Task: estimate the r²SCAN result for a gallium substitutional on cobalt (Ga_Co) in L12 VCo3 (1 in 24).
Answer: a-axis length 3.490 Å, mean distance between the dopant and its 12 nearest neighbours 2.515 Å and relative change in volume per atom 1.176 %

Task: estimate the r²SCAN+U+rVV10 result for triclinic TiN2O6 (space group P1).
Answer: magnetic moment 0.00 μB/atom

Task: estimate the r²SCAN shifted to the HSE06 gap result for triclinic YTaON2 (space group P1).
Answer: refractive index at 589 nm in a direction 41° from the b axis 2.75, n(589 nm) at 26° from the a axis 2.87 and n (λ = 589 nm, E at 53° to c) 2.96

Q: What does PET-OMat-S (machine-learned potential) give for tetragonal ordered Mg0.5Cd0.5GeAs2 (space group I-4)?
A: The lowest zone-center optical phonon frequency (negative if imaginary) is 50.98 cm^-1, the κl,avg (300 K) is 6.493 W/m·K, the 300 K lattice thermal conductivity (LTC) transverse to the c axis is 6.804 W/m·K, the lattice thermal conductivity parallel to c (300 K) is 5.869 W/m·K and the average κL at 300 K (isotopically pure) is 6.603 W/m·K.

Task: estimate the HSE06 result for orthorhombic Cs2CaMgAs2 (space group Ibam).
Answer: computed electronic band gap 2.06 eV

Task: estimate the r²SCAN+SOC result for Cs2ZnF5 (space group P4/mmm) (+2% biaxial strain in the (001) plane).
Answer: cell volume per atom 21.9 Å³ per atom

Task: estimate the r²SCAN result for Sc2Pt4GaAl (space group P-3m1).
Answer: Drude plasma frequency 4.73 eV, RMS Fermi velocity 4.76 ×10⁵ m/s, ρ0λ product 12.4 ×10⁻¹⁶ Ω m², smallest intraband plasma frequency 3.75 eV, highest plasma frequency ωp in any direction 5.15 eV and best-axis ρλ 10.7 ×10⁻¹⁶ Ω m²

Task: estimate the HSE06+SOC result for LiMg2Tl (space group Fm-3m).
Answer: intrinsic σ/τ at 300 K 310 ×10¹⁸ per Ω m s, intrinsic σ/τ at 600 K 310 ×10¹⁸ per Ω m s and intrinsic σ/τ at 900 K 320 ×10¹⁸ per Ω m s